compound & symmetry & system & theory & remark & result \\
\hline
SrCu2S2 & Pnma & - & r2SCAN & - & single-axis rms displacement u$_{rms}$ (Sr, 298 K) 0.096 Å; single-axis rms displacement u$_{rms}$ (Cu, 298 K) 0.123 Å; single-axis rms displacement u$_{rms}$ (S, 298 K) 0.090 Å \\
orthorhombic Ba$_{5}$P$_{4}$ & Pnma, orthorhombic & (001) surface, terminated by 2 Ba, with 2 Ba and P beneath & r2SCAN+rVV10 & - & outward shift δz of outer Ba atoms with respect to mid-slab -0.25 Å \\
hexagonal Ca$_{4}$Nb$_{2}$O$_{9}$ & P6$_{3}$/m, hexagonal & - & r2SCAN & - & m$_{e}$* 2.04 m0 \\
cubic Co$_{2}$AlGe & Fm-3m, cubic & Ga replacing Al, 1 in 8 & BLYP & doubtful: it includes the strain energy of another functional's geometry & substitution energy E$_{sub}$ 1.10 eV \\